First-principles data

r2SCAN+rVV10 predicts that Th₃N₄ in R3̄m has a net magnetization of 0.0 μ_B/atom.
r2SCAN+rVV10 predicts that TlBiO₂ in P2/c has a net magnetization of 0.0 μ_B/atom.